Computed values

[r²SCAN] NbO(AsO₄) (No. 62): elastic shear modulus = 40.8 GPa, elastic modulus = 110 GPa, negative ratio of transverse to axial strain = 0.34, D_calc = 3.72 g/cm³, K = 116 GPa, universal anisotropy factor AU = 1.1